First-principles data

[r2SCAN+rVV10 with HSE06 band edges] RhSF (P3m1), F interstitial (Fᵢ): zero phonon line (electron capture at charge 0) = 1.24 eV, relaxation energy (electron capture at charge 0) = 1.27 eV
[r2SCAN+rVV10] Ta₆TeSe₂ (C2/m): states at Fermi level with spin-orbit coupling = 0.64 per eV per atom
[r2SCAN + spin-orbit coupling] La₃SbN₂ (Pmmn) (remark: The undoped crystal's own electrons and holes change the coefficient by 10 μV/K or more up to 10¹⁸ per cm³ at 300 K, up to 10¹⁹ at 600 K and up to 10²⁰ at 900 K, and the second set's often at heavier doping and lower temperature too. Those values hang on the gap, and on giving electrons and holes the same relaxation time. r2SCAN usually makes a gap too narrow. HSE06 gives these bands a gap of 0.25 eV): undoped conductivity over relaxation time (a, 300 K) = 0.16 ×10¹⁸ per Ω m s, undoped conductivity over relaxation time (a, 600 K) = 1.7 ×10¹⁸ per Ω m s, undoped conductivity over relaxation time (a, 900 K) = 4.9 ×10¹⁸ per Ω m s, undoped conductivity over relaxation time (b, 300 K) = 0.016 ×10¹⁸ per Ω m s, undoped conductivity over relaxation time (b, 600 K) = 0.14 ×10¹⁸ per Ω m s, undoped conductivity over relaxation time (b, 900 K) = 0.30 ×10¹⁸ per Ω m s
[DFT (r2SCAN)] FeGa₃ (iron trigallide) (P4₂/mnm): band gap's slope at 300 K (by thermal expansion) = 0.06 meV/K, band gap's zero point shift (by thermal expansion) = 10 meV, band gap's shift at 300 K (by thermal expansion) = 23 meV
[DFT (r2SCAN)] BeAg₂SiS₄ (I4̄): energy of formation = -0.7 eV/atom
[DFT (r2SCAN)] intermetallic Ca₉Sn₅ (R3̄): energy of formation = -0.8 eV/atom
[DFT (r2SCAN)] Al₅O₃N₃ (Pmm2), calculated at 300 K: frequency below which heat is carried in 100 nm grains (50%) = 209 cm-1, frequency below which heat is carried in 100 nm grains (90%) = 406 cm-1
[DFT (r2SCAN)] strontium platinum germanide SrPtGe (P6̄m2): unscreened plasma energy of free electrons = 5.43 eV, least unscreened plasma energy over polarisations = 2.92 eV, lowest plasmon = 12.60 eV, plasmonic quality −ε1/ε2 at 633 nm = 1.1, sunlight absorbed by an opaque piece = 41 %